Task: estimate the LDA result for cubic Mo in Im-3m, #229.
Answer: volume of the unit cell 30.11 Å³ and number of atoms in the cell 2

Q: What does HSE06 give for hexagonal RbY2CsS4 in P-6m2, #187?
A: The volume of the unit cell (8 atoms) is 225.2 Å³.

Q: What does r2SCAN give for BaBiLiSSe2 in Cmcm?
A: The volume of the unit cell (Z = 4) is 634.4 Å³ and the volume per atom is 26.43 Å³.

Task: estimate the rev-vdW-DF2 result for C15 NbCr2 in Fd-3m, #227.
Answer: volume of the unit cell 329.3 Å³, number of formula units Z 8 and volume per atom 13.72 Å³